DFT results

- Ba3W2O9 [R-3c, no. 167], free holes: HSE06 with spin–orbit coupling thermopower S with 1e+18 carriers/cm³ at 600 K 742 uV/K, thermopower S with 1e+19 carriers/cm³ at 600 K 544 uV/K, thermopower S with 1e+20 carriers/cm³ at 600 K 346 uV/K, thermopower S with 1e+21 carriers/cm³ at 600 K 150 uV/K
- wolframite-type scandium orthotantalate, mobile electrons: HSE06 with spin–orbit coupling thermopower S with 1e+18 carriers/cm³ at 600 K -820 uV/K, thermopower S with 1e+19 carriers/cm³ at 600 K -622 uV/K, thermopower S with 1e+20 carriers/cm³ at 600 K -424 uV/K, thermopower S with 1e+21 carriers/cm³ at 600 K -230 uV/K
- lithium niobite (LiNbO2) [P63/mmc, no. 194], mobile electrons: HSE06 with spin–orbit coupling thermopower S with 1e+18 carriers/cm³ at 600 K -786 uV/K, thermopower S with 1e+19 carriers/cm³ at 600 K -588 uV/K, thermopower S with 1e+20 carriers/cm³ at 600 K -393 uV/K, thermopower S with 1e+21 carriers/cm³ at 600 K -211 uV/K
- RuAsP [Pmn21, no. 31], free holes: HSE06 with spin–orbit coupling thermopower S with 1e+18 carriers/cm³ at 600 K 600 uV/K, thermopower S with 1e+19 carriers/cm³ at 600 K 404 uV/K, thermopower S with 1e+20 carriers/cm³ at 600 K 228 uV/K, thermopower S with 1e+21 carriers/cm³ at 600 K 113 uV/K